Calculated properties

According to PET-MAD-S 1.6 (machine-learned potential), Y2O3 (C2/m) has a unit cell volume (Z = 2) of 135.9 Å³.